r²SCAN+rVV10 with HSE06 band edges run on AsF5 (space group I4/m), F vacancy, site 8h at 0.07 0.26 0, in the growth that favours it most (remark: By its imaginary polar vibration the perfect crystal would distort at 0 K, and these numbers are for the undistorted form) finished: formation energy with the Fermi level at midgap = 0.59 eV